{"formula": "scheelite HfGeO4", "case": "temperature: 300, grain: 20, mass of: Hf, mass: 89.0", "xc": "Boltzmann equation in r2SCAN, with Hf's mass set to 89", "mean LTC at 300 K and 20 nm grain size from BTE calculations with the r2SCAN meta-GGA after changing one element's atomic mass [W m⁻¹ K⁻¹]": 6.00}
{"formula": "TiSn2O4", "sg": "P42/mbc", "case": "temperature: 300, grain: 20, mass of: Sn, mass: 300.0", "xc": "Boltzmann equation in r2SCAN, with Sn's mass set to 300", "mean LTC at 300 K and 20 nm grain size from BTE calculations with the r2SCAN meta-GGA after changing one element's atomic mass [W m⁻¹ K⁻¹]": 1.85}